Within r2SCAN+rVV10, the (1-21) surface plane of triclinic TiSn15H64 [P1, triclinic] is found to have a surface energy of 0.08 J/m².